DFT results

yttrium oxide bromide (P4/nmm, No. 129) by r2SCAN+rVV10 → monolayer strain on release from the crystal -0.4 %, interlayer spacing in the crystal 8.22 Å, nearest atom-pair distance across the interlayer gap 3.83 Å
BaSrZn (P4/nmm, No. 129) by r2SCAN+rVV10 → monolayer strain on release from the crystal -1.4 %, interlayer spacing in the crystal 7.33 Å, nearest atom-pair distance across the interlayer gap 4.39 Å
BaCa3Pd (I4mm, No. 107) by r2SCAN+rVV10 → monolayer strain on release from the crystal -3.7 %, interlayer spacing in the crystal 5.85 Å, nearest atom-pair distance across the interlayer gap 4.09 Å